* Ho2NiSb2 [P-4m2]: r²SCAN mean atomic volume 24.3 Å3/atom
* niobium monophosphide (NbP) [P63/mmc, No. 194], non-spin-polarized: GGA-PBE ρ_calc 6.43 g/cc, E_coh 6.21 eV/atom, density of states at the Fermi energy 0.49 per eV per atom; vs measured: NbP (I41md): density = 6.504 g/cm³ (X-ray)
* silver antimony disulfide (AgSbS2) [Fdd2, No. 43]: HSE06+D3 E_f -0.24 eV/atom; vs measured: AgSbS2 (phase not stated): formation enthalpy = -103 kJ/mol (298 K, EMF)
* GaB2P3 [P3m1, No. 156]: GGA-PBEsol compression modulus 123 GPa